| compound | symmetry | method | calculated band gap [eV] |
|---|---|---|---|
| Cu7Ag | C2/m | DFT (r2SCAN) | 0.00 |
| ordered RbLiPSe3 | C2/m | hybrid DFT (HSE06) | 2.27 |
| C10H14ClMnN5O5 | P-1 | r2SCAN+rVV10 | 1.29 |
| SnPtMg | F-43m | rVV10 | 0.00 |